Computed values

compound, space group, method, result, observed
intermetallic La2YAl, #123, DFT (r2SCAN), shear modulus 30.9 GPa; Young's modulus 74.3 GPa; Poisson ratio 0.20; density 5.49 g/cm³; hydrostatic bulk modulus 41.6 GPa; universal anisotropy index 0.26, -
LaRuSi, P4/nmm, DFT (r2SCAN), shear modulus 40.8 GPa; Young's modulus 103 GPa; Poisson ratio 0.26; density 6.86 g/cm³; hydrostatic bulk modulus 57.6 GPa; universal anisotropy index 2.8, -
Rh4Ca2GeP3, #115, DFT (r2SCAN), shear modulus 54.9 GPa; Young's modulus 146 GPa; Poisson ratio 0.33; density 6.68 g/cm³; hydrostatic bulk modulus 146 GPa; universal anisotropy index 0.13, -
CrOF, #31, r²SCAN+U, shear modulus 78 GPa; Young's modulus 204 GPa, -
intermetallic Y2Pt9Ga, #123, DFT (r2SCAN), shear modulus 68.3 GPa; Young's modulus 184 GPa; Poisson ratio 0.35; density 16.9 g/cm³; hydrostatic bulk modulus 200 GPa; universal anisotropy index 0.35, -
SrZnNiP2O8, #2, r²SCAN+U, shear modulus 46.9 GPa; Young's modulus 120 GPa; Poisson ratio 0.28; density 4.35 g/cm³; hydrostatic bulk modulus 87.9 GPa; universal anisotropy index 0.52, -
calcium copper silicide CaCu2Si2, #139, DFT (r2SCAN), shear modulus 60.8 GPa; Young's modulus 152 GPa; Poisson ratio 0.25; density 4.62 g/cm³; hydrostatic bulk modulus 100 GPa; universal anisotropy index 0.23, bulk modulus 93 GPa
MnTi4N5, I4/m, DFT (r2SCAN), shear modulus 175 GPa; Young's modulus 432 GPa; Poisson ratio 0.23; density 5.51 g/cm³; hydrostatic bulk modulus 267 GPa; universal anisotropy index 0.04, -
Mg6RhAg2, P-3m1, DFT (r2SCAN), shear modulus 26.5 GPa; Young's modulus 69.7 GPa; Poisson ratio 0.32; density 4.68 g/cm³; hydrostatic bulk modulus 62.8 GPa; universal anisotropy index 4.2, -
intermetallic YMoRu, #74, DFT (r2SCAN), shear modulus 38.0 GPa; Young's modulus 106 GPa; Poisson ratio 0.39; density 8.49 g/cm³; hydrostatic bulk modulus 163 GPa; universal anisotropy index 0.95, -
Pb2VOF6, C2/c, r²SCAN+U, shear modulus 19.2 GPa; Young's modulus 51.4 GPa; Poisson ratio 0.34; density 6.72 g/cm³; hydrostatic bulk modulus 50.6 GPa; universal anisotropy index 0.47, -
V2AlN, P63/mmc, r²SCAN+rVV10, shear modulus 135 GPa; Young's modulus 321 GPa, -
actinium vanadium oxide AcVO3, #221, DFT (r2SCAN), shear modulus 104 GPa; Young's modulus 264 GPa, -
WTa2CsTeSe3S2, #25, DFT (r2SCAN), shear modulus 16 GPa; Young's modulus 41 GPa, -
yttrium cobalt silicide Y2Co3Si6, #164, DFT (r2SCAN), shear modulus 83 GPa; Young's modulus 209 GPa, -
Ba2ZrS4, I4/mmm, r²SCAN+rVV10, shear modulus 32.1 GPa; Young's modulus 82.2 GPa; Poisson ratio 0.28; density 4.23 g/cm³; hydrostatic bulk modulus 62.5 GPa; universal anisotropy index 0.63, -
strontium silver bismuth antimonide Sr2Ag2BiSb, #187, r²SCAN+rVV10, shear modulus 29.6 GPa; Young's modulus 73.2 GPa; Poisson ratio 0.24; density 6.94 g/cm³; hydrostatic bulk modulus 42.3 GPa; universal anisotropy index 0.50, -
ZnCr3S6O24, #146, r²SCAN+U, shear modulus 38.2 GPa; Young's modulus 94.3 GPa; Poisson ratio 0.24; density 3.12 g/cm³; hydrostatic bulk modulus 59.1 GPa; universal anisotropy index 0.33, -
Sc2MoRu3, Cmmm, DFT (r2SCAN), shear modulus 91.8 GPa; Young's modulus 237 GPa; Poisson ratio 0.29; density 8.60 g/cm³; hydrostatic bulk modulus 187 GPa; universal anisotropy index 0.18, -
Sc2NH, #156, r²SCAN+rVV10, shear modulus 85 GPa; Young's modulus 209 GPa, -
Ba3Mg3Al8, Immm, DFT (r2SCAN), shear modulus 34.9 GPa; Young's modulus 82.7 GPa; Poisson ratio 0.18; density 3.27 g/cm³; hydrostatic bulk modulus 43.4 GPa; universal anisotropy index 0.45, -
Lu2BaSi3O10, #11, DFT (r2SCAN), shear modulus 49.8 GPa; Young's modulus 130 GPa; Poisson ratio 0.30; density 5.75 g/cm³; hydrostatic bulk modulus 107 GPa; universal anisotropy index 1.2, -
In2La6CO, #225, DFT (r2SCAN), shear modulus 41.6 GPa; Young's modulus 103 GPa; Poisson ratio 0.24; density 6.56 g/cm³; hydrostatic bulk modulus 64.8 GPa; universal anisotropy index 0.03, -
Ba(SCN)2 (barium thiocyanate), #15, DFT (r2SCAN), shear modulus 9.9 GPa; Young's modulus 25.3 GPa; Poisson ratio 0.28; density 2.75 g/cm³; hydrostatic bulk modulus 16.7 GPa; universal anisotropy index 1.5, -
yttrium magnesium sulfide Y4MgS2, #63, r²SCAN+rVV10, shear modulus 35.3 GPa; Young's modulus 89.9 GPa; Poisson ratio 0.27; density 4.16 g/cm³; hydrostatic bulk modulus 66.4 GPa; universal anisotropy index 0.95, -
tantalum gallium carbide Ta5Ga2C3, #166, DFT (r2SCAN), shear modulus 142 GPa; Young's modulus 354 GPa; Poisson ratio 0.24; density 13.3 g/cm³; hydrostatic bulk modulus 230 GPa; universal anisotropy index 0.15, -
calcium iridium nitride Ca3IrN3, #176, DFT (r2SCAN), shear modulus 43.1 GPa; Young's modulus 112 GPa; Poisson ratio 0.30; density 5.15 g/cm³; hydrostatic bulk modulus 92.3 GPa; universal anisotropy index 1.1, -
Al5O3N3, #25, DFT (r2SCAN), shear modulus 71 GPa; Young's modulus 180 GPa, -
NiC8H12S4, #2, r²SCAN+rVV10, shear modulus 6.5 GPa; Young's modulus 16.4 GPa; Poisson ratio 0.27; density 1.81 g/cm³; hydrostatic bulk modulus 11.4 GPa; universal anisotropy index 4.0, -
samarium gallium antimonide SmGaSb2, #20, DFT (r2SCAN), shear modulus 38 GPa; Young's modulus 96 GPa, -
intermetallic LuFe6Ga6, #71, DFT (r2SCAN), shear modulus 72.6 GPa; Young's modulus 184 GPa; Poisson ratio 0.27; density 8.46 g/cm³; hydrostatic bulk modulus 131 GPa; universal anisotropy index 0.41, -
AgC4N3, Ima2, r²SCAN+rVV10, shear modulus 4.2 GPa; Young's modulus 12.2 GPa; Poisson ratio 0.43; density 2.77 g/cm³; hydrostatic bulk modulus 21.2 GPa; universal anisotropy index 8.6, -